DFT results

DFT-r2SCAN run on Li₃GaSiO₅ (Pna2₁), at 300 K finished: frequency ω at which the normalized cumulative κ_L reaches 50% = 74 cm⁻¹, frequency ω at which the normalized cumulative κ_L reaches 90% = 158 cm⁻¹
DFT-r2SCAN run on Y2(CN2)3 (C2/m), at 300 K finished: frequency ω at which the normalized cumulative κ_L reaches 50% = 79 cm⁻¹, frequency ω at which the normalized cumulative κ_L reaches 90% = 192 cm⁻¹